According to r2SCAN, Ba2InSn7 (P-4m2) has an energy above hull (E_hull) of 83 meV/atom, a cohesive energy of 3.28 eV per atom, a density of states at the Fermi energy of 0.42 per eV per atom, a bare Sommerfeld coefficient of 9.9 mJ/(mol K²), a crystallographic density D_x of 6.24 g/cm3 and a ΔE_f with SOC of -0.347 eV per atom.